{"formula": "coesite (silica)", "xc": "DFT (r2SCAN)", "cell volume [Å³]": 550.1, "number of atoms in the cell": 48}
{"formula": "CuPt-type AsGa₂Sb", "xc": "MACE-MPA-0 (machine-learned potential)", "cell volume (hexagonal axes) [Å³]": 321.6, "number of formula units Z": 3}
{"formula": "BCK", "sg": "#187", "xc": "DFT (LDA)", "cell volume [Å³]": 33.48, "number of formula units Z": 1}
{"formula": "MoO₆TeZn", "sg": "#18", "xc": "r2SCAN+D3(BJ)", "cell volume [Å³]": 232.6, "number of formula units Z": 2}
{"formula": "Zr₆Al₂GaN₃ (zirconium aluminum gallium nitride)", "sg": "#12", "xc": "DFT (PBEsol)", "cell volume (Z = 2) [Å³]": 383.3}
{"formula": "Al₆O₁₂Sr₄Te", "sg": "#217", "xc": "hybrid DFT (HSE06)", "cell volume [Å³]": 829.7, "number of atoms in the cell": 46}
{"formula": "TiW3", "sg": "R-3m", "xc": "EAM (force field)", "cell volume (hexagonal axes, Z = 3) [Å³]": 195.1}
{"formula": "CdGaAlTe₄ (cadmium gallium aluminum telluride)", "sg": "#82", "xc": "r2SCAN+rVV10", "cell volume (14 atoms) [Å³]": 448.8}